First-principles data

Zr2MoRu [Fm-3m] was studied in DFT (PBEsol), where its unit cell volume equals 277.4 Å³ and its number of atoms in the cell equals 16.

Within DFT (PBE), beta-quartz silica is found to have a unit cell volume (Z = 3) of 126.2 Å³.